Formula & Space group & System & Functional & Highest power factor over relaxation time (300 K) [×10¹⁰ W/(m K² s)] & Highest power factor over relaxation time (600 K) [×10¹⁰ W/(m K² s)] & Highest power factor over relaxation time (900 K) [×10¹⁰ W/(m K² s)] \\
\hline
PbLa3VO8 & Cmcm & electrons & HSE06 with spin–orbit coupling & 18 & 23 & 22 \\
SrGaSbO & P6$_3$mc, hexagonal & CB electrons & HSE06 with spin–orbit coupling & 22 & 62 & 100 \\